DFT results

LiZn2GaSe4 (space group I-42m) by ensemble Monte Carlo (on r2SCAN's valleys corrected by HSE06) => transient electron drift velocity averaged over the initial 50 nm at 100 kV/cm 2.49 10⁷ cm/s, drift velocity of electrons in an electric field of 100 kV/cm 0.95 10⁷ cm/s